DFT results

* orthorhombic SrIn<sub>6</sub>Sn<sub>5</sub> [#71], 119Sn Mössbauer effect: r²SCAN average isomer shift relative to CaSnO<sub>3</sub> or SnO<sub>2</sub> 2.69 mm/s
* tetragonal Ca<sub>2</sub>PdPt<sub>4</sub>Sn<sub>3</sub> [#115], 119Sn Mössbauer effect: r²SCAN average isomer shift relative to CaSnO<sub>3</sub> or SnO<sub>2</sub> 1.67 mm/s
* monoclinic Sr<sub>2</sub>Rh<sub>2</sub>Sn<sub>3</sub> [#12], 119Sn Mössbauer effect: r²SCAN average isomer shift relative to CaSnO<sub>3</sub> or SnO<sub>2</sub> 1.86 mm/s
* SrNi3Sn2 [C2/m], 119Sn Mössbauer spectrum: r²SCAN average isomer shift relative to CaSnO<sub>3</sub> or SnO<sub>2</sub> 1.73 mm/s